Calculated properties

Crystal & Symmetry & Theory & Unit cell volume [Å³] & Number of atoms in the cell & Volume per atom [Å³] \\
\hline
orthorhombic LaBa3 & Pmm2 & PET-OMAD-S (machine-learned potential) & 191.6 & 4 & 47.90 \\